Computed values

Calculations on TaNbAsN (Pc) with HISS yield a cell volume (Z = 2) of 128.3 Å³ and a volume per atom of 16.04 Å³.
Calculations on the Ta-Co compound TaCo3 (I4/mmm) with HSEsol (remark: doubtful: a missing or small moment may come from starting with too little spin, or none) yield a cell volume (Z = 4) of 181.1 Å³.
Calculations on Ca2VSi2O8 (P4bm) with PBE+U yield a cell volume of 350.2 Å³, a number of atoms in the cell of 26 and a volume per atom of 13.47 Å³.
With PBEsol, we obtain for scandium platinum silicide (ScPt4Si) (P4/mmm) a cell volume of 103.0 Å³ and a number of formula units Z of 1.
Calculations on the Ba-Ni-Mn compound Ba6NiMn (P-31c) with PET-OMat-S (machine-learned potential) (remark: not the ground state) yield a cell volume (Z = 2) of 800.9 Å³.
With PBE, we obtain for cesium beryllium sulfide (Cs2Be3S4) (C222) a cell volume (Z = 2) of 393.3 Å³.
Calculations on barium strontium titanium oxide (BaSr2Ti3O9) (P4/mmm) with LDA+U yield a cell volume (Z = 1) of 179.4 Å³.
Calculations on yttrium indium iridium oxide (YInIr2O7) (Imma) with HISS yield a cell volume (44 atoms) of 498.9 Å³ and a volume per atom of 11.34 Å³.
Calculations on the Nb-V-Mn compound Nb2V3Mn (P6_3/mmc) with r2SCAN yield a cell volume (Z = 2) of 176.6 Å³ and a volume per atom of 14.72 Å³.
With PBEsol, we obtain for CsAsO2 (Pbcm) a cell volume of 354.1 Å³, a number of formula units Z of 4 and a volume per atom of 22.13 Å³.
Calculations on neodymium thorium nitride (Nd3Th4N7) (R3) with PBEsol yield a cell volume (hexagonal axes) of 704.8 Å³, a number of atoms in the cell of 42 and a volume per atom of 16.78 Å³.
With rev-vdW-DF2, we obtain for silver gold silicide (AgAu5Si) (P4/mmm) a cell volume (Z = 1) of 123.6 Å³ and a volume per atom of 17.66 Å³.